First-principles data

Within PBEsol+DMFT, the (101) surface of CoPd4Al5 (space group P4/mmm) (5.8 Å film) is found to have an electronic specific heat coefficient Cel/T of 17.43 mJ/(mol K²).
Nb3Mo5 intermetallic (space group Im-3m, #229) was studied in PBEsol+DMFT, where its electronic specific heat coefficient Cel/T equals 10.544 mJ/(mol K²).
Ti2Mo5 intermetallic (space group R-3m, #166) was studied in PBEsol+DMFT, where its electronic specific heat coefficient Cel/T equals 13.748 mJ/(mol K²).
Sc3RhCo2 intermetallic (space group P4/mmm, #123) was studied in PBEsol+DMFT, where its electronic specific heat coefficient Cel/T equals 10.968 mJ/(mol K²).
TiSn3SSe7 (space group Pm) was studied in PBEsol+DMFT, where its electronic specific heat coefficient Cel/T equals 6.19 mJ/(mol K²).
Within PBEsol+DMFT, hexagonal trinickel nitride (Ni3N) ((10-10) biaxial strain, ε∥ = +3%, ε⊥ = 0) is found to have an electronic specific heat coefficient Cel/T of 9.792 mJ/(mol K²).
niobium(II) sulfide (NbS) (space group P-6m2, #187) was studied in PBEsol+DMFT, where its electronic specific heat coefficient Cel/T equals 3.650 mJ/(mol K²).
Within PBEsol+DMFT, Pd6NiAg intermetallic (space group P4/mmm, #123) (uniaxial [001] strain of -0.5%) is found to have an electronic specific heat coefficient Cel/T of 25.888 mJ/(mol K²).